monoclinic Al$_2$GaN$_3$ (Cc, #9), Mg substituting for Al, site 4a at 0 0.25 0.5 by r2SCAN with HSE06 band edges (remark: further charges may be stable) -> unpaired electron count at charge 0 1, unpaired electron count at charge -1 0.00
triclinic Hf$_2$ON$_2$ (P1, #1), N monovacancy, site 1a at 0.98 0.2 0.92, in the growth that favours it most by r2SCAN with HSE06 band edges (remark: further charges may be stable) -> midgap formation energy 1.22 eV
CrNi15Al4 (P4/mmm) by r2SCAN+SOC -> spin-only saturation magnetization μ₀M_s 0.08 T
cubic RbBH4 (F-43m) by LDA -> cell volume per atom 12 Å³/atom
lanarkite-type Pb$_2$O$_5$Se by r²SCAN -> electron Fröhlich coupling constant 3.85, polaron binding energy for electrons 131 meV, Fröhlich α (holes) 6.07, mean polar LO phonon energy 32 meV
tetragonal UAsTe (P4/nmm, #129), +1.5% biaxial strain in the (001) plane by PBEsol -> strain component in the direction normal to (001) -2.013 %
CsSnBO3 (P213) by r²SCAN -> electron DOS mass m$_{de}$ 3.1 mₑ, effective conduction band density of states (300 K) 1.4e+20 cm^-3, energy separation between the two lowest conduction bands 0.00 eV, hole mass 4.7 mₑ, hole density-of-states effective mass 13 mₑ, effective valence band density of states (300 K) 1.2e+21 cm^-3
CaF2-type cobalt disilicide by vdW-DF2 -> v$_L$ 6.42 km/s, transverse sound speed c$_T$ 3.20 km/s, Debye temperature (Θ$_D$) 442 K; vs measured: Debye temperature = 520 K (calorimetric, low-temperature specific heat)
triclinic AgAs$_2$F$_{12}$ (P$\bar{1}$, #2) by HSE06+D3(BJ) -> density of states within about 0.4 eV of the Fermi energy 0.159 states/eV per atom
K3TlU2Se6 (C2/m) by r2SCAN+rVV10 -> effective valence band density of states (300 K) 2.3e+20 cm^-3, separation of the two highest valence bands in the VBM spin channel 0.02 eV, separation of the valence-band edges of the two spin channels 0.19 eV
orthorhombic IrRhCa$_2$Sb$_2$ (Ibam, #72) by r²SCAN -> cell volume per atom 23 Å³/atom
hexagonal Al$_3$ZnCa$_3$Ge$_2$ (P$\bar{6}$2m, #189) by PBEsol -> formation energy from the elements -0.5 eV per atom
tetragonal InMg$_2$AgTe$_4$ (I$\bar{4}$2m, #121), temperature: 300 by self-consistent phonons (a learned potential corrected by r2SCAN+rVV10, on DFT's structure as the potential relaxed it when warm) -> minimum static SCPH frequency in the supercell at room temperature with a machine-learned potential corrected to r2SCAN 21 cm^-1, lowest cell-doubling ω$_{static}$ (SCPH, 300 K, r2SCAN-corrected MLP) 26 cm^-1, static ω(Γ) of the lowest optical branch at room temperature (SCPH, ML potential corrected to r2SCAN) 36 cm^-1, lowest optical phonon frequency at q = 0 in the static limit, if the mode is polar, at room temperature from SCPH with a machine-learned potential corrected to r2SCAN 36 cm^-1, anharmonicity measure σ at room temperature from SCPH with an r2SCAN+rVV10-corrected potential 0.271, volume at room temperature from SCPH with an r2SCAN-corrected machine-learned potential 33.63 Å³/atom
V5W4Mo (P4/mmm) by r²SCAN -> density of states at the Fermi energy 0.79 per eV per atom
Na6O(AsO4)Br (F-43m, no. 216) by r2SCAN+SOC -> SOC-induced valence-band spin splitting 9 meV, spin splitting Δ$_{CB}$ 0.00 meV
trigonal Cd$_2$CaAs$_2$ (P$\bar{3}$m1, #164) by r²SCAN -> root-mean-square displacement of calcium along the c axis at 298 K 0.108 angstrom, rms displacement of Ca perpendicular to c at 298 K 0.111 angstrom, root-mean-square displacement of cadmium along the c axis at 298 K 0.120 angstrom, rms displacement of Cd perpendicular to c at 298 K 0.109 angstrom, root-mean-square displacement of arsenic along the c axis at 298 K 0.101 angstrom, rms displacement of As perpendicular to c at 298 K 0.096 angstrom
α-copper indium diselenide by PET-OMat-S (machine-learned potential) -> lowest zone-center optical phonon frequency (negative if imaginary) 54.15 cm^-1
TiGaSn (P4/mmm) by r²SCAN -> crystallographic density D$_x$ 6.46 g cm⁻³, energy relative to competing phases 83 meV atom⁻¹, crystal binding energy relative to isolated atoms 3.89 eV per atom, electronic DOS g(E$_F$) 0.52 per eV per atom
tetragonal Rh$_2$Mg$_2$Ca (P4/mbm, #127) by r²SCAN -> resistivity–mean free path product along the worst axis 34.6 ×10⁻¹⁶ Ω m²
triclinic Sn$_2$PtPdS$_8$ (P$\bar{1}$, #2), +3.6% biaxial strain in the (100) plane by rVV10 -> lowest zone-center optical phonon frequency (negative if imaginary) 68.36 cm^-1
tetragonal PtZn$_2$O$_4$ (P4$_3$22, #95), at 300 K by r²SCAN -> lattice contribution to the thermal conductivity 20 W/m·K, lattice thermal conductivity without isotope scattering 20 W/m·K, phonon thermal conductivity κ$_{ph}$ in grains of size 100 nm 6.6 W/m·K, lattice thermal diffusivity α$_L$ 7.0 mm²/s, constant-volume heat capacity 2.86 MJ/(m³ K), heat-capacity-weighted anharmonic linewidth (% of frequency) 1.5
orthorhombic Sn$_7$TiO$_{16}$ (Immm, #71) by r²SCAN -> highest infrared-active longitudinal optical mode frequency 758 cm^-1
rhombohedral Fr$_2$InI$_6$O$_{18}$ (R$\bar{3}$, #148) by r²SCAN -> formation energy from the elements -0.6 eV per atom
monoclinic Al$_4$GeO$_8$ (C2/m, #12), (71$\bar{1}$) slab, top layer Al$_4$GeO$_8$, then Al$_4$GeO$_8$, from the bulk band edges by HSE06 -> CBM depth below vacuum 3.4 eV